Computed values

formula & space group & functional & result \\
\hline
LiBa2RuO6 & Fm-3m & r2SCAN meta-GGA & net moment per formula unit 0.99 μB \\
barite-type lead(II) chromate & - & r2SCAN+rVV10 & magnetic moment per formula unit 0.00 μB \\
CaCo2AsP & I4mm & r2SCAN meta-GGA & net magnetic moment per formula unit 1.38 μB \\
Ir₂OTi₄ & Fd3̄m & r2SCAN meta-GGA & magnetic moment per formula unit 0.6 μB \\